Simulation summary

Task: estimate the r²SCAN+rVV10 result for tetragonal Sc3InS6 in #141.
Answer: unit-cell volume (Z = 8) 1817 Å³

Task: estimate the DFT (r2SCAN) result for hexagonal Na2MgSn in #194.
Answer: unit-cell volume 220.6 Å³ and number of formula units Z 2

Task: estimate the DFT (LDA) result for HfTeH2 in R3m.
Answer: unit-cell volume (hexagonal axes) 155.8 Å³, number of atoms in the cell 12 and volume per atom 12.98 Å³

Q: What does BEEF-vdW give for ScZrCH in P3m1?
A: The unit-cell volume is 53.16 Å³ and the number of atoms in the cell is 4.

Task: estimate the RPBE result for tetragonal Mo5Si3.
Answer: unit-cell volume 467.2 Å³, number of atoms in the cell 32 and volume per atom 14.60 Å³

Q: What does r²SCAN+rVV10 give for triclinic C12H20N10O6Zn in #2?
A: The unit-cell volume is 453.7 Å³ and the number of atoms in the cell is 49.

Q: What does DFT (r2SCAN) give for trigonal Ta5Au4C3 in #164?
A: The unit-cell volume (Z = 1) is 177.5 Å³.

Q: What does DFT (r2SCAN) give for rhombohedral NaAsF6 in R-3?
A: The unit-cell volume (hexagonal axes, 24 atoms) is 325.7 Å³.